Calculated properties

| compound | space group | method | volume per atom [Å³ per atom] |
|---|---|---|---|
| BiIBr2 | C2/m | r2SCAN+D4 | 38.7 |